Computed values

Crystal & Symmetry & Theory & Remark & Result \\
\hline
MgMoO4 & R-3c & r²SCAN & - & net magnetic moment per f.u. 0.00 Bohr magnetons \\
stannite Ag$_{2}$CoSnS$_{4}$ & - & PBEsol+SOC & another spin order may be lower & total spin moment per formula unit 2.99 μB \\
MnFe2Si3 & Cmmm & r2SCAN+rVV10 & - & net moment per formula unit 4.89 μB \\
La$_{3}$Nb$_{2}$Ge$_{2}$ & Cmcm, no. 63 & r²SCAN & the magnetic order is undecided & magnetic moment 0.09 μB/formula unit \\
HgO & P3221 & HSE06+D3 & - & total spin moment 0.00 μB per formula unit \\
Na$_{3}$CO$_{2}$I$_{3}$ & C2/m, no. 12 & GGA-PBE & - & net moment per formula unit 0.00 μB \\
CaPt & P6$_{3}$/mmc, no. 194 & r²SCAN & - & net magnetic moment per f.u. 0.00 Bohr magnetons \\
NiHfS$_{2}$ & R3m, no. 160 & r2SCAN+rVV10 & - & magnetic moment 0.00 μB/formula unit \\